| Compound | Symmetry | System | Functional | Remark | Result |
|---|---|---|---|---|---|
| BaNbNiAs2 | I-4m2 | - | r²SCAN | - | N(E) within ~0.2 eV of E_F 0.734 states/eV per atom; Drude plasma energy ħω_p averaged over directions 2.448 eV; ħω_p,ab 2.675 eV; intraband plasma frequency ω_p (E ∥ c) 1.914 eV; orientationally averaged ρλ figure of merit 21.40 10⁻¹⁶ Ω m²; in-plane ρ_0 × λ (⊥ c) 18.57 10⁻¹⁶ Ω m² |
| La2NiAg3 | Pmm2 | - | r²SCAN | - | R at λ = 450 nm 56 %; R at λ = 550 nm 52 %; R at λ = 633 nm 56 %; R at λ = 650 nm 58 % |
| C10H14B2CdCl4N2O4 | P-1 | - | r2SCAN+rVV10 | - | stiffness matrix element C24 -10.2 GPa; stiffness matrix element C25 -5.4 GPa; stiffness matrix element C26 10.0 GPa; stiffness matrix element C34 -4.5 GPa; stiffness matrix element C35 -0.5 GPa; stiffness matrix element C36 12.2 GPa |
| KHS | P21/m | - | r2SCAN+D3(BJ) | - | theoretical energy band gap 3.97 eV |
| Ti4NbIn3 | I4/mmm | - | r²SCAN | - | stiffness matrix element C11 202 GPa; stiffness matrix element C12 41.6 GPa; stiffness matrix element C13 107 GPa; stiffness matrix element C33 138 GPa; stiffness matrix element C44 85.9 GPa; stiffness matrix element C66 33.1 GPa |
| Ba2CeRuO6 | Fm-3m | - | r²SCAN | - | distance to the convex hull 0.0 meV/atom; cohesive energy (E_coh) 5.89 eV/atom; ρ_calc 6.78 g/cm³ |
| forsterite (Mg2SiO4) | Pnma | substitutional thallium on the magnesium site | the study of a defect (r2SCAN, against HSE06's band edges) | - | defect formation enthalpy at mid-gap E_F under the growth conditions most favourable to the defect 1.87 eV |
| calcium ferrite-type SrIn2O4 | - | substitutional nitrogen on the oxygen site, 4c lattice site at (0.29, 0.25, 0.83) in reduced coordinates | HSE06 | further charges may be stable | (3+/0) charge transition level above the VBM 1.06 eV; (3+/0) charge transition level below the CBM 2.42 eV; (0/−) charge transition level above the VBM 1.85 eV; (0/−) charge transition level below the CBM 1.64 eV |